Cu3NiTi2 (space group Fddd) | r2SCAN meta-GGA | 3d-projected local density of states at the Fermi level per eV per titanium atom 0.53 | 3d-projected local density of states at the Fermi level per eV per nickel atom 0.16 | 3d-projected local density of states at the Fermi level per eV per copper atom 0.054
In3NbTi4 (space group I4/mmm) | r2SCAN meta-GGA | ε_2^inter(0.5 eV) 52 | ε_2^inter(0.75 eV) 37 | ε_2^inter(1 eV) 36 | ε_2^inter(1.25 eV) 36 | ε_2^inter(1.5 eV) 34 | ε_2^inter(2 eV) 27